Simulation summary

r2SCAN+rVV10 run on SiO2-La2O3 glass (molar ratio 75.8:24.2) (remark: a learned potential made the glass; this method failed its lab check; its conductivities tend to be low) finished: Allen–Feldman thermal conductivity κAF at 300 K = 0.645 W/(m K), thermal diffusivity a (T = 300 K) = 0.326 mm²/s
r²SCAN run on glassy Ni76Si13Cu11 (remark: a learned potential made the glass) finished: density ρ = 8.480 g/cm^3, average coordination number Z = 12.471, mean bond length ⟨d⟩ = 2.480 Å, energy of formation ΔEf = -0.089 eV atom⁻¹
r2SCAN+rVV10 run on RuRhSb6 (C2/m, No. 12) finished: ⟨V_Bader⟩(Ru) = 19.7 Å³, ⟨V_Bader⟩(Rh) = 19.9 Å³, ⟨V_Bader⟩(Sb) = 26.4 Å³
HSE run on La2PdPtO6 (C2/m, No. 12) finished: calculated energy band gap = 2.33 eV